Formula, Space group, Theory, Relative total energy (P4/mmm phase taken as zero) [meV per atom]
Zn2CuRu, Fm-3m, RPA@r2SCAN, 111.7